DFT results

* BaCrSe2F [P21/m, no. 11], T = 600 K: r²SCAN phononic part of the thermal conductivity 1.3 W m⁻¹ K⁻¹, lattice contribution to thermal conductivity in the isotopically pure limit 1.3 W m⁻¹ K⁻¹, lattice thermal conductivity κL for 100 nm grains 1.1 W m⁻¹ K⁻¹, lattice thermal diffusivity 0.72 mm²/s, CV 1.77 MJ/(m³ K), heat-capacity-weighted anharmonic linewidth-to-frequency ratio in percent 4.8
* SrSnSiO5 [C2/c, no. 15], T = 300 K: r²SCAN phononic part of the thermal conductivity for heat flow along the crystallographic a axis 3.1 W m⁻¹ K⁻¹, κL along b 2.7 W m⁻¹ K⁻¹, c-axis lattice thermal conductivity 2.3 W m⁻¹ K⁻¹
* MgNi2AsO6 [P1, no. 1], T = 300 K: r²SCAN+U phononic part of the thermal conductivity 15 W m⁻¹ K⁻¹, lattice contribution to thermal conductivity in the isotopically pure limit 16 W m⁻¹ K⁻¹, lattice thermal conductivity κL for 100 nm grains 8.8 W m⁻¹ K⁻¹, lattice thermal diffusivity 4.9 mm²/s, CV 3.12 MJ/(m³ K), heat-capacity-weighted anharmonic linewidth-to-frequency ratio in percent 1.2
* cobalt orthogermanate (Co2GeO4) [R-3m, no. 166], T = 300 K: r²SCAN+U phononic part of the thermal conductivity 23 W m⁻¹ K⁻¹, lattice contribution to thermal conductivity in the isotopically pure limit 23 W m⁻¹ K⁻¹, lattice thermal conductivity κL for 100 nm grains 11 W m⁻¹ K⁻¹, lattice thermal diffusivity 7.4 mm²/s, CV 3.05 MJ/(m³ K), heat-capacity-weighted anharmonic linewidth-to-frequency ratio in percent 1.4